Calculated properties

NiPt2ZrGe4 [Pm] was studied in PET-OMat-S (machine-learned potential), where its conventional cell volume equals 136.7 Å³ and its number of atoms in the cell equals 8.
Within r²SCAN, CuSc2Si2 [C2/m] is found to have a volume of the unit cell of 330.6 Å³ and a number of atoms in the cell of 20.